Simulation summary

We ran HSE06 hybrid DFT on Mg6SiO8 (Fm-3m, No. 225) and found that its computed band-gap energy is 6.90 eV. When LiSc2BiO6 (R3, No. 146) (R3 configuration, 25% heteroatomic pairs) is calculated with HSE06 hybrid DFT, the computed band-gap energy is 3.87 eV. We ran r2SCAN+rVV10 on Tl5I2Br3 (C2/m, No. 12) and found that its computed band-gap energy is 2.26 eV. In the lab, unstrained ScB2 (P6/mmm) shows a band gap of 0 eV (a metal, no gap). We ran HSE12s on AlB2-type ScB2 (+0.8% (0001) biaxial strain) and found that its computed band-gap energy is 0.00 eV. When NiMn(PO4)2 (R3, No. 146) is calculated with HSE06 hybrid DFT, the computed band-gap energy is 2.13 eV. Experimentally, SiTe (amorphous) has an optical gap of 1.24 eV (mobility edge to mobility edge transition, pump-probe reflectivity). When SiTe (Cmcm, No. 63) is calculated with optB86b-vdW, the computed band-gap energy is 0.00 eV. We ran r2SCAN meta-GGA on Ti5Co2ZnIn2 (P4/mbm) and found that its computed band-gap energy is 0.00 eV. When La3W2N6 (I4/mmm, No. 139) is calculated with HSE06 hybrid DFT, the computed band-gap energy is 0.00 eV. We ran evGW0@PBEsol on K3Ta2BiO9 (P-3m1, No. 164) and found that its computed band-gap energy is 3.31 eV. We ran HSE06 hybrid DFT on K2HoScS4 (P2/m, No. 10) (remark: 4f levels left out) and found that its computed band-gap energy is 2.97 eV. When Sr2YMn2AlO7 (Ima2, No. 46) is calculated with r2SCAN+U, the computed band-gap energy is 1.70 eV. We ran HSE06 hybrid DFT on AlMo (R-3m, No. 166) and found that its computed band-gap energy is 0.00 eV.